Calculations on RbNaGe2O5 (space group Pna21) with HSE yield a unit cell volume of 1171 Å³ and a number of atoms in the cell of 72. With r²SCAN, we obtain for Ni3SnGe (space group Pnma) a volume of the conventional unit cell of 275.2 Å³, a number of formula units Z of 4 and a volume per atom of 13.76 Å³. Calculations on Sr3ZnTaNbO9 (space group P3m1) with GGA-PBEsol yield a cell volume V of 192.3 Å³, a number of atoms in the cell of 15 and a volume per atom of 12.82 Å³. Calculations on Os2VGa (space group Fm-3m) with r2SCAN+rVV10 yield a conventional cell volume (16 atoms) of 216.0 Å³ and a volume per atom of 13.50 Å³.